Calculated properties

| Formula | Space group | Theory | Remark | Result |
|---|---|---|---|---|
| La₆Co₂Sb | Immm, #71 | r²SCAN | - | magnetic moment 0.00 μB per formula unit |
| NbON | P3m1 | r2SCAN+rVV10 | - | total magnetic moment per formula unit 0.00 μB |
| NpNi₂Ge₂ | I4/mmm, #139 | DFT-LDA | not the ground state | magnetic moment per formula unit 3.57 μB |
| fct CoPt | - | TPSS | - | magnetic moment 2.36 μB/formula unit |
| HfZr2C2 | Fddd | r²SCAN | - | total magnetic moment 0.00 μB/formula unit |
| La₂Mn₃CoGe₄ | C222, #21 | r²SCAN | another spin order may be lower | total spin moment 13.28 μB/formula unit |
| BaLa₄O₆ | Cmcm, #63 | r²SCAN | - | magnetic moment 0.00 μB/formula unit |
| FeAl | Imma | HSE | doubtful: it relaxed to a cell whose proportions differ from the given one's by over 8%; other calculations of this phase find no net moment | net magnetic moment 2.52 μB per formula unit |
| Nb₃B₃C | Cmcm, #63 | r²SCAN | - | magnetic moment 0.00 μB per formula unit |
| Y₆TiBi₂ | P6̄2m, #189 | r2SCAN+rVV10 | - | total magnetization 0.49 μB per formula unit |
| CuAlCr₂Te₆ | R3, #146 | GGA-PBEsol | another spin order may be lower | net moment 5.12 μB/formula unit |
| Hf5CuGe3 | P63/mcm | r²SCAN | - | total magnetic moment per formula unit 0.00 μB |